Pb2SnSSe2 in Imm2 was studied in DFT (PBEsol) (remark: doubtful: it relaxed to a cell whose proportions differ from the given one's by over 8%), where its cell volume V (12 atoms) equals 320.6 Å³.

Within DFT (PBEsol), Zn2TlRbAs2 in P-3m1 is found to have a conventional cell volume (Z = 1) of 156.2 Å³.